## C8H14S4 [P-1]
r2SCAN+rVV10 results
conduction-band effective mass: 2.90 mₑ

## Ge4SSeTe2 [Pm]
HLE17 results
conduction-band effective mass: 0.30 mₑ

## CsNa2Sb [Fm-3m]
HSE06 results
conduction-band effective mass: 0.29 mₑ

## C8H8N2 [P2_12_12_1]
r2SCAN+rVV10 results
conduction-band effective mass: 2.10 mₑ

## Cu4La3SbO4S2Se2 [I4mm]
PBEsol results
remark: doubtful
conduction-band effective mass: 0.55 mₑ

## CsYBeSe3 [Cmcm]
r2SCAN+rVV10 results
conduction-band effective mass: 0.60 mₑ

## C4H4CdN4O6 [P2_1/c]
r2SCAN+rVV10 results
conduction-band effective mass: 4.10 mₑ

## CaHgC4N4S4 [I-4]
r²SCAN results
conduction-band effective mass: 1.75 mₑ